WSb<sub>2</sub>O<sub>6</sub> (P2<sub>1</sub>/c) by r2SCAN+D4 => volume of the unit cell (Z = 2) 249.1 Å³
AuV (P2<sub>1</sub>/m) by BEEF-vdW => unit-cell volume (4 atoms) 64.54 Å³
In (I41/amd) by GGA-PBEsol (remark: doubtful) => unit cell volume 106.5 Å³, number of atoms in the cell 4, volume per atom 26.62 Å³
GaB<sub>4</sub>N<sub>4</sub>P (R3m) by LDA => unit-cell volume (hexagonal axes) 237.2 Å³, number of formula units Z 3
LiNaBr<sub>2</sub> (P4/mmm) by GGA-PBEsol => unit-cell volume 92.98 Å³, number of formula units Z 1, volume per atom 23.25 Å³
SnMoS2Se2 (P3m1) by LDA => unit cell volume 121.2 Å³, number of atoms in the cell 6
Mo<sub>4</sub>Nb<sub>3</sub>Li<sub>3</sub>B<sub>20</sub> (P2/m) by r²SCAN => cell volume V 268.8 Å³, number of atoms in the cell 30
ScInO3 (R3c) by r²SCAN => volume of the conventional unit cell (hexagonal axes, 30 atoms) 366.9 Å³